{"compound": "Ni8PdS8", "space_group": "Fm-3m, cubic", "method": "PBEsol+DMFT at 600 K with a fixed double counting", "magnetic ions' share of the states at the poorer edge of the gap by DMFT, taken as 0 if there is no gap or a wide band sets it [%]": 0.00, "electronic heat capacity coefficient by DMFT [mJ/(mol K²)]": 51.7}
{"compound": "Th2IrAs2", "space_group": "P6_3/mmc, hexagonal", "method": "DFT-r2SCAN", "energy above hull [meV/atom]": 0.0, "cohesive energy [eV/atom]": 6.33, "states at Fermi level [per eV per atom]": 0.62, "unenhanced Sommerfeld coefficient [mJ/(mol K²)]": 7.25, "density [g/cm³]": 11.27, "formation energy with spin-orbit coupling [eV/atom]": -1.375}
{"compound": "Zr2RuGe", "space_group": "P2_1/m, monoclinic", "method": "PBEsol+DMFT", "electronic heat capacity coefficient γ [mJ/(mol K²)]": 4.812}
{"compound": "MgTiIrGa", "space_group": "F-43m, cubic", "method": "DFT-r2SCAN", "lowest optical phonon at the zone centre (negative if imaginary) [cm⁻¹]": 154.6, "mean linear thermal expansion coefficient at 300 K [10⁻⁶/K]": 9.992, "mean Grüneisen parameter at 300 K": 1.935, "heat capacity at constant pressure at 300 K [J/(mol K)]": 92.24, "entropy at 298.15 K [J/(mol K)]": 116.48}
{"compound": "LaY2Pt4", "space_group": "Immm, orthorhombic", "method": "DFT-r2SCAN", "energy above hull [meV/atom]": 9, "cohesive energy [eV/atom]": 6.25, "states at Fermi level [per eV per atom]": 0.55, "unenhanced Sommerfeld coefficient [mJ/(mol K²)]": 9.10, "density [g/cm³]": 11.56, "formation energy with spin-orbit coupling [eV/atom]": -1.223}
{"compound": "MgGeO2(OH)2", "space_group": "Cm, monoclinic", "method": "r2SCAN+rVV10, harmonic, at constant volume", "harmonic heat capacity at 298 K by r2SCAN [J/(mol K)]": 110.4}
{"compound": "PdAu2Ga3", "space_group": "Pmc2_1, orthorhombic", "method": "DFT-r2SCAN", "energy above hull [meV/atom]": 30, "cohesive energy [eV/atom]": 3.58, "states at Fermi level [per eV per atom]": 0.21, "unenhanced Sommerfeld coefficient [mJ/(mol K²)]": 3.00, "density [g/cm³]": 11.72, "formation energy with spin-orbit coupling [eV/atom]": -0.344}
{"compound": "ScMo2Al4", "space_group": "I4/mmm, tetragonal", "method": "DFT-r2SCAN", "energy above hull [meV/atom]": 7, "cohesive energy [eV/atom]": 4.64, "states at Fermi level [per eV per atom]": 0.44, "unenhanced Sommerfeld coefficient [mJ/(mol K²)]": 7.21, "density [g/cm³]": 4.96}
{"compound": "Sc3GaO6", "space_group": "R-3, rhombohedral", "method": "r2SCAN, harmonic, at constant volume", "harmonic heat capacity at 298 K by r2SCAN [J/(mol K)]": 188}
{"compound": "TaVB3", "space_group": "Cmcm, orthorhombic", "method": "r2SCAN, harmonic, at constant volume", "harmonic heat capacity at 298 K by r2SCAN [J/(mol K)]": 83.0}
{"compound": "FeTi2P3O12", "space_group": "R3c, rhombohedral", "system": "element: Fe", "method": "a learned potential, harmonic, at constant volume, on a structure that the potential relaxed and DFT didn't", "harmonic heat capacity at 298 K by a learned potential [J/(mol K)]": 290}
{"compound": "Cu4Zn8Sn", "space_group": "I4/mmm, tetragonal", "method": "DFT-r2SCAN", "energy above hull [meV/atom]": 91, "cohesive energy [eV/atom]": 2.37, "states at Fermi level [per eV per atom]": 0.30, "unenhanced Sommerfeld coefficient [mJ/(mol K²)]": 9.1, "density [g/cm³]": 7.97, "formation energy with spin-orbit coupling [eV/atom]": -0.015}
{"compound": "LaAuSn", "space_group": "F-43m, cubic", "method": "DFT-r2SCAN", "isochoric heat capacity (50 K) [J/(mol K)]": 40.5, "isochoric heat capacity (100 K) [J/(mol K)]": 62.4, "isochoric heat capacity (200 K) [J/(mol K)]": 71.4, "isochoric heat capacity (298 K) [J/(mol K)]": 73.2, "isochoric heat capacity (600 K) [J/(mol K)]": 74.4, "isochoric heat capacity (1000 K) [J/(mol K)]": 74.7}
{"compound": "Ti4GaC2S", "space_group": "P-6m2, hexagonal", "method": "PBEsol+DMFT", "electronic heat capacity coefficient γ [mJ/(mol K²)]": 6.064}
{"compound": "La4MgNi", "space_group": "F-43m", "method": "DFT-r2SCAN", "energy above hull [meV/atom]": 2, "cohesive energy [eV/atom]": 3.85, "states at Fermi level [per eV per atom]": 0.95, "unenhanced Sommerfeld coefficient [mJ/(mol K²)]": 13.44, "density [g/cm³]": 5.82}
{"compound": "CaBi2PdO6", "space_group": "R3", "method": "DFT-r2SCAN", "vibrational entropy (50 K) [J/(mol K)]": 27, "vibrational entropy (100 K) [J/(mol K)]": 75, "vibrational entropy (200 K) [J/(mol K)]": 168, "vibrational entropy (298 K) [J/(mol K)]": 243, "vibrational entropy (600 K) [J/(mol K)]": 399, "vibrational entropy (1000 K) [J/(mol K)]": 522}
{"compound": "Cu2Ge3O8", "space_group": "C2/m, monoclinic", "method": "DFT-r2SCAN", "vibrational entropy (50 K) [J/(mol K)]": 9, "vibrational entropy (100 K) [J/(mol K)]": 43, "vibrational entropy (200 K) [J/(mol K)]": 129, "vibrational entropy (298 K) [J/(mol K)]": 212, "vibrational entropy (600 K) [J/(mol K)]": 400, "vibrational entropy (1000 K) [J/(mol K)]": 556}
{"compound": "TiNbGe", "space_group": "Ima2, orthorhombic", "method": "PBEsol+DMFT", "electronic heat capacity coefficient γ [mJ/(mol K²)]": 5.235}
{"compound": "CaAuGa3", "space_group": "I4mm, tetragonal", "method": "DFT-r2SCAN", "energy above hull [meV/atom]": 0.0, "cohesive energy [eV/atom]": 3.36, "states at Fermi level [per eV per atom]": 0.33, "unenhanced Sommerfeld coefficient [mJ/(mol K²)]": 3.90, "density [g/cm³]": 7.49, "formation energy with spin-orbit coupling [eV/atom]": -0.569}
{"compound": "VB2", "space_group": "R-3m", "method": "PBEsol+DMFT", "electronic heat capacity coefficient γ [mJ/(mol K²)]": 1.164, "experiment": "VB2 (P6/mmm): Sommerfeld coefficient = 4.74 mJ/(mol K²)"}
{"compound": "Sr3Ag4Au4", "space_group": "Immm, orthorhombic", "method": "DFT-r2SCAN", "energy above hull [meV/atom]": 40, "cohesive energy [eV/atom]": 3.27, "states at Fermi level [per eV per atom]": 0.32, "unenhanced Sommerfeld coefficient [mJ/(mol K²)]": 8.2, "density [g/cm³]": 9.12, "formation energy with spin-orbit coupling [eV/atom]": -0.488}
{"compound": "MnGa2Al6", "space_group": "P-62m, hexagonal", "method": "PBEsol+DMFT", "electronic heat capacity coefficient γ [mJ/(mol K²)]": 7.353}
{"compound": "PtCu4", "space_group": "I4/m, tetragonal", "method": "DFT-r2SCAN", "energy above hull [meV/atom]": 20, "cohesive energy [eV/atom]": 4.36, "states at Fermi level [per eV per atom]": 0.31, "unenhanced Sommerfeld coefficient [mJ/(mol K²)]": 3.65, "density [g/cm³]": 12.11, "formation energy with spin-orbit coupling [eV/atom]": -0.102}
{"compound": "InMoN2", "space_group": "Pmm2, orthorhombic", "method": "PBEsol+DMFT", "electronic heat capacity coefficient γ [mJ/(mol K²)]": 4.460}